DFT results

Task: estimate the r2SCAN meta-GGA result for Na4Mg(SCN)6 (space group P-31c).
Answer: constant-volume heat capacity (Cv, 50 K) 145 J/(mol K), constant-volume heat capacity (Cv, 100 K) 269 J/(mol K), constant-volume heat capacity (Cv, 200 K) 382 J/(mol K), constant-volume heat capacity (Cv, 298 K) 437 J/(mol K), constant-volume heat capacity (Cv, 600 K) 504 J/(mol K) and constant-volume heat capacity (Cv, 1000 K) 536 J/(mol K)